First-principles data

According to PBEsol+DMFT, TaTiNb$_4$Ge$_4$ (P4/m, no. 83) (+0.75% isotropic strain within the (110) plane) has an electronic heat capacity coefficient γ of 15.11 mJ/(mol K²).
At the r2SCAN meta-GGA level, TiRu$_3$O$_8$ (Immm, no. 71) shows a vibrational entropy (50 K) of 7 J/(mol K), a vibrational entropy (100 K) of 35 J/(mol K), a vibrational entropy (200 K) of 115 J/(mol K), a vibrational entropy (298 K) of 193 J/(mol K), a vibrational entropy (600 K) of 368 J/(mol K) and a vibrational entropy (1000 K) of 514 J/(mol K).
According to r2SCAN meta-GGA, Ca4Rh7Bi6 (Im-3m) has an energy above hull of 0.0 meV/atom, a cohesive energy of 4.09 eV/atom, a states at Fermi level of 0.36 per eV per atom, an unenhanced Sommerfeld coefficient of 14.4 mJ/(mol K²), a density of 9.90 g/cm³ and a formation energy with spin-orbit coupling of -0.514 eV/atom.
At the PBEsol+DMFT level, Co$_3$Pt$_2$Cu (C2/m, no. 12) (-1.5% isotropic strain within the (001) plane) shows an electronic heat capacity coefficient γ of 109.32 mJ/(mol K²).
According to r2SCAN meta-GGA, La$_3$Pt$_{13}$B$_2$ (P6/mmm, no. 191) has an energy above hull of 19 meV/atom, a cohesive energy of 6.30 eV/atom, a states at Fermi level of 0.73 per eV per atom, an unenhanced Sommerfeld coefficient of 30.8 mJ/(mol K²), a density of 15.76 g/cm³ and a formation energy with spin-orbit coupling of -0.827 eV/atom.
At the r2SCAN meta-GGA level, Cu10Sn3 with Au on 4 of 20 Cu sites shows a volume change on forming from the elements of -7.36 %, a heat of formation of -0.0155 eV/atom and an energy above competing phases of 0.054 eV/atom.
At the r2SCAN meta-GGA level, TiVWAl (F$\bar{4}$3m, no. 216) shows an energy above hull of 40 meV/atom, a cohesive energy of 5.47 eV/atom, a states at Fermi level of 0.29 per eV per atom, an unenhanced Sommerfeld coefficient of 2.72 mJ/(mol K²), a density of 8.49 g/cm³ and a formation energy with spin-orbit coupling of -0.224 eV/atom.
At the r2SCAN+U level, Na$_5$U$_2$Cl$_{12}$ (P$\bar{1}$, no. 2) shows an energy above hull of 13 meV/atom, a states at Fermi level of 0.57 per eV per atom, an unenhanced Sommerfeld coefficient of 25.5 mJ/(mol K²), a density of 3.55 g/cm³ and a states at Fermi level with spin-orbit coupling of 0.57 per eV per atom.
According to r2SCAN, harmonic, at constant volume, LaBi$_2$O$_4$I (P4/mmm, no. 123) has a harmonic heat capacity at 298 K by r2SCAN of 175.2 J/(mol K).
According to r2SCAN meta-GGA, Y$_2$CuGe$_3$ (Fmmm, no. 69) has an energy above hull of 17 meV/atom, a cohesive energy of 4.70 eV/atom, a states at Fermi level of 0.26 per eV per atom, an unenhanced Sommerfeld coefficient of 3.72 mJ/(mol K²) and a density of 6.41 g/cm³.
At the r2SCAN meta-GGA level, Li$_2$Pd$_3$Al (P$\bar{3}$m1, no. 164) shows an energy above hull of 0.0 meV/atom, a cohesive energy of 3.88 eV/atom, a states at Fermi level of 0.16 per eV per atom, an unenhanced Sommerfeld coefficient of 2.28 mJ/(mol K²) and a density of 7.55 g/cm³.
According to PBEsol+DMFT, Cr$_8$Al$_3$C (P422, no. 89) has an electronic heat capacity coefficient γ of 33.78 mJ/(mol K²).